DFT results

DFT (PBEsol) gives WCrPd6 (Pmm2, #25) a formation enthalpy of -0.08 eV/atom.
DFT (r2SCAN) predicts that anhydrite (CaSO4) (Cmcm, #63) has an RMS atomic displacement (O, a axis, 298 K) of 0.114 Å, a r.m.s. amplitude of vibration of oxygen parallel to the b axis at 298 K of 0.096 Å and a u_rms,∥c(O, 298 K) of 0.112 Å.
hybrid DFT (HSE06) gives GaAl2V3O12 (P-1) a volume per atom of 12.0 Å³/atom.
r2SCAN+D3(BJ) predicts that V2PtS4Se2 (C2/m) (remark: without LO-TO splitting) has a maximum zone-center phonon frequency (no LO-TO splitting) of 410 cm⁻¹.
DFT (r2SCAN) predicts that Ba3Au9Sn2 (Immm, #71) has a formation enthalpy of -0.56 eV/atom.
r2SCAN + SOC predicts that electron carriers in CsMnO4 (Pnma, #62) (remark: The electrons are so heavy that they may hop rather than move in bands, which the calculation assumes) has an absolute Seebeck coefficient S(T = 600 K) at doping level N = 1e+18 cm⁻³ of -833 uV/K, an absolute Seebeck coefficient S(T = 600 K) at doping level N = 1e+19 cm⁻³ of -635 uV/K, an absolute Seebeck coefficient S(T = 600 K) at doping level N = 1e+20 cm⁻³ of -436 uV/K and an absolute Seebeck coefficient S(T = 600 K) at doping level N = 1e+21 cm⁻³ of -239 uV/K.
r2SCAN+rVV10 with HSE06 band edges predicts that cubic GaAs(110) on top of B3 BeTe(110) has a band offset VBM(GaAs) − VBM(BeTe) of 0.344 eV and a band offset CBM(GaAs) − CBM(BeTe) of -0.733 eV.
DFT (r2SCAN) gives HfTaIn4 (P4/mmm, #123) (-2% biaxial strain in the (001) plane) a calculated band gap of 0.00 eV.
r2SCAN+rVV10 predicts that Bi2AlS4I (C2/m, #12) has an energy above the ground-state hull of 38 meV/atom, a crystal binding energy relative to isolated atoms of 3.51 eV/atom, a density ρ of 5.69 g/cm^3 and a formation energy E_f calculated with spin–orbit coupling (SOC) of -0.610 eV/atom.
DFT (r2SCAN) predicts that SrZnGaAl2 (Imm2, #44) has an abs(CQ) for Zn of 10.1 MHz, a frequency of the uppermost Zn NQR line of 3.03 MHz, a zz component of the Ga electric-field-gradient tensor in its principal axis system of 2.29 ×10²¹ V/m², an asymmetry parameter η of the Ga EFG tensor of 0.54, an abs(CQ) for Ga of 9.46 MHz and a frequency of the uppermost Ga NQR line of 4.96 MHz.
DFT (r2SCAN) gives YAu4Al8Si (I4/mmm) a reflectance dip wavelength of 530 nm and a dip reflectivity R_dip of 43 %.
r2SCAN+U+rVV10 gives Mn(AsF6)2 (P-1, #2) (remark: without LO-TO splitting) a maximum zone-center phonon frequency (no LO-TO splitting) of 769 cm⁻¹.